Simulation summary

[r²SCAN+rVV10] TcAlSi [I4mm]: crystallographic density Dx = 6.38 g/cm³, E_coh = 5.74 eV/atom
[DFT (r2SCAN)] Ti3In2Al [P4/mmm]: crystallographic density Dx = 6.163 g/cm³, mean nearest-neighbor separation = 2.875 angstrom, lattice parameter a = 2.936 angstrom, length of lattice vector c = 12.51 angstrom, average of the 12 shortest interatomic distances from the Ti site = 2.941 angstrom